Se6Ta2W (space group C2/m) by r²SCAN+rVV10 => shear modulus G 24.9 GPa, Young modulus 62.7 GPa, Poisson ratio 0.26, crystal density 8.55 g/cm^3, bulk modulus 36.9 GPa, elastic anisotropy index Aᵁ 4.5
S2Sn2W (space group P-6m2) by vdW-DF-cx => crystal density 7.43 g/cm^3, Fermi-level density of states 0.319 per eV per atom
Al3Co2Mg (space group P4/mmm) by DFT-PBEsol => bulk modulus B_0 110 GPa
Al2Mn (space group I4/mmm), double counting: fixed, bands: pbesol, kelvin: 600 by PBEsol+DMFT at 600 K with a fixed double counting => magnetic-ion character at the poorer band edge in DMFT, set to 0 if gapless or if a wide band determines the gap 0.00 %, site-averaged persistent magnetic moment μ_Mn in DMFT 1.48 μB
GeSSb4Te6 (space group P-3m1) by r²SCAN+rVV10 => energy above the ground-state hull 18 meV per atom, cohesion energy 2.92 eV atom⁻¹, crystal density 6.16 g/cm^3, spin-orbit-corrected formation energy per atom -0.129 eV atom⁻¹
MnSi4Ti (space group P2) by DFT (r2SCAN) => DOS(E_F) 0.36 per eV per atom
La4PS2Se (space group P2/m) by r²SCAN+rVV10 => Im ε_inter at ħω = 3 eV 4.0, Im ε_inter at ħω = 5 eV 5.3
orthorhombic BaSi2, +1.6% biaxial strain in (010), no Poisson relaxation by GW (G₀W₀@r²SCAN) => theoretical electronic band gap 1.5 eV; vs measured: unstrained BaSi2 (Pnma): band gap 1.3 eV
InMoO6Sr2 (space group I4/mmm) by r²SCAN+U => Mo–O nearest-neighbor distance 1.89 Å, In–O nearest-neighbor distance 2.11 Å, Sr–O nearest-neighbor distance 2.87 Å
titanium (0001)/aluminum phosphide (111)A interface by r²SCAN+rVV10 => closest atomic contact across the interface 2.41 Å, potential step due to the interface dipole -0.11 eV
SSeSn3Te (space group P2_1/m) by r²SCAN+rVV10 => shear modulus G 14.4 GPa, Young modulus 37.0 GPa, Poisson ratio 0.29, crystal density 5.80 g/cm^3, bulk modulus 27.4 GPa, elastic anisotropy index Aᵁ 3.1
O3PdSe (space group P2_1/m), interstitial H, in equilibrium with the host's decomposition products by r²SCAN+rVV10 with HSE06 band edges => defect formation energy with E_F halfway between the VBM and CBM 1.26 eV
La4IrSi (space group P21/m) by DFT (r2SCAN) => N(E_F) including spin-orbit coupling 0.92 per eV per atom, cohesion energy calculated with SO coupling 4.99 eV atom⁻¹
K2Zn5As4 (space group Cmcm) by DFT (r2SCAN) => number of electrons in occupied 4p states per As atom 4.7, occupied As 4p band center relative to the valence band maximum -2.64 eV
CuF6LiSr (space group P312), neutral missing F atom, 27-atom supercell by DFT (r2SCAN) => net μ_spin per cell 5 μB, largest single-site spin moment (m_max) 1.238 μB
Na4Sr2TiAs4 (space group Cmc21) by hybrid DFT (HSE06) => total magnetic moment per atom 0.0 Bohr magnetons per atom